Simulation summary

- NiPdSi in No. 189: PBEsol+DMFT at 600 K with a fixed double counting smaller of the magnetic-ion shares of the valence and conduction band edge states in DMFT, taken as 0 when no gap exists or a wide band sets it 0.00 %, electronic heat capacity coefficient by DMFT 1.92 mJ/(mol K²)
- ErCoGe in No. 189: PBEsol+DMFT at 600 K with a fixed double counting (remark: 4f levels left out) smaller of the magnetic-ion shares of the valence and conduction band edge states in DMFT, taken as 0 when no gap exists or a wide band sets it 0.00 %, electronic heat capacity coefficient by DMFT 9 mJ/(mol K²)
- V6InGa in No. 200, double counting: fixed, bands: pbesol, kelvin: 600: PBEsol+DMFT at 600 K with a fixed double counting smaller of the magnetic-ion shares of the valence and conduction band edge states in DMFT, taken as 0 when no gap exists or a wide band sets it 0.00 %, electronic heat capacity coefficient by DMFT 80.0 mJ/(mol K²)
- Hf2Ti3C4 in No. 12: r²SCAN+DMFT at 600 K with a fixed double counting smaller of the magnetic-ion shares of the valence and conduction band edge states in DMFT, taken as 0 when no gap exists or a wide band sets it 0.00 %, electronic heat capacity coefficient by DMFT 5.4 mJ/(mol K²)